First-principles data

When the (110) surface of La3Ga [Pm-3m] is calculated with PBE, the work function φ is 2.60 eV. When BaPd2Y(001) [Pmmn] is calculated with r2SCAN, the work function φ is 1.87 eV.